First-principles data

Compound; Symmetry; Method; Result
TiV2C2; Immm; r2SCAN; "unit cell volume (10 atoms) 110.5 Å³; volume per atom 11.05 Å³"
LaGeB; I41md; PBEsol; "cell volume V 215.0 Å³; number of atoms in the cell 12"